DFT results

## Zr$_{3}$IrPd$_{2}$ in Cmmm, no. 65
r²SCAN results
absorption of a small sphere in water (400 to 700 nm): 21 μm²/μm³
absorption of a small sphere in water (700 to 1350 nm): 4.4 μm²/μm³

## C40 TaSi$_{2}$ in P6$_{2}$22, no. 180
r²SCAN results
absorption of a small sphere in water (400 to 700 nm): 6.5 μm²/μm³
absorption of a small sphere in water (700 to 1350 nm): 3.4 μm²/μm³